Simulation summary

Task: estimate the DFT-HSE06 result for Cu2SiTe3 [P42/mnm].
Answer: volume of the unit cell (Z = 4) 664.1 Å³

Q: What does WC give for cubic RuLiGa2 [Fm-3m, cubic]?
A: The cell volume (16 atoms) is 215.9 Å³.

Q: What does DFT-HSE06 give for trigonal ScAgSe2 [P-3m1, trigonal]?
A: The volume of the conventional unit cell is 87.70 Å³, the number of atoms in the cell is 4 and the volume per atom is 21.92 Å³.

Q: What does DFT-r2SCAN give for hexagonal YGa3 [P6_3/mmc, hexagonal]?
A: The cell volume V (8 atoms) is 153.4 Å³.